{"formula": "Cu", "source": "experimental", "Sommerfeld coefficient [mJ/(mol K²)]": 0.711}
{"formula": "NbNi2Sn (Heusler)", "source": "experimental", "Sommerfeld coefficient [mJ/(mol K²)]": 5.16}
{"formula": "Ti0.81Mo0.19 (β)", "source": "experimental", "Sommerfeld coefficient [mJ/(mol K²)]": 7.22}
{"formula": "CeCoIn5 (P4/mmm, HoCoGa5 type, electronic C/T just above Tc, rises on cooling, 2.5 K)", "source": "experimental", "Sommerfeld coefficient [mJ/(mol K²)]": 289.8}